{"formula": "Cd2Cs3Cl7", "sg": "I4/mmm", "xc": "r2SCAN meta-GGA", "conduction-band effective mass [m₀]": 0.46}
{"formula": "ScLu3H4O4Se4", "sg": "Cm", "xc": "AM05", "conduction-band effective mass [m₀]": 1.28}
{"formula": "MnNa2GeO4", "sg": "Pc", "xc": "r2SCAN+U", "conduction-band effective mass [m₀]": 0.42}
{"formula": "ZrCu2TeSeS", "sg": "C2/m", "xc": "r2SCAN meta-GGA", "conduction-band effective mass [m₀]": 0.89}
{"formula": "ScMgRbCl6", "sg": "P-31c", "xc": "r2SCAN+rVV10", "conduction-band effective mass [m₀]": 46.00}
{"formula": "4H-SnSe2", "sg": "P6_3mc", "experiment": "SnSe2 (trigonal, P-3m1): electron mass 2.9 m_e (density-of-states)", "xc": "r2SCAN+D3(BJ)", "conduction-band effective mass [m₀]": 0.30}
{"formula": "CsGdMnSe3", "sg": "Cmcm", "xc": "r2SCAN+rVV10", "conduction-band effective mass [m₀]": 3.40}
{"formula": "C13H13AgN4O3S", "sg": "P-1", "xc": "r2SCAN+rVV10", "conduction-band effective mass [m₀]": 6.40}
{"formula": "In4CdSe7", "sg": "C2/c", "xc": "r2SCAN meta-GGA", "conduction-band effective mass [m₀]": 0.11}
{"formula": "C10H8CdCl2N2", "sg": "Pban", "xc": "r2SCAN+rVV10", "conduction-band effective mass [m₀]": 5.50}
{"formula": "Li6Po2Se", "sg": "I4/mmm", "xc": "r2SCAN meta-GGA", "conduction-band effective mass [m₀]": 0.39}
{"formula": "TbSmNBr3", "sg": "C2/m", "xc": "r2SCAN+rVV10", "conduction-band effective mass [m₀]": 1.40}
{"formula": "LiAlSiGeO6", "sg": "P2", "case": "+0.5% biaxial strain in the (010) plane", "xc": "LAK", "conduction-band effective mass [m₀]": 0.51}
{"formula": "LiCoFeO4", "sg": "Imma", "xc": "r2SCAN+U", "conduction-band effective mass [m₀]": 1.40}
{"formula": "HgZn4S5", "sg": "I-4", "xc": "DFT-LDA", "conduction-band effective mass [m₀]": 0.13}
{"formula": "ZnSr2BaSi2O8", "sg": "P-3m1", "xc": "vdW-DF3-opt2", "conduction-band effective mass [m₀]": 0.39}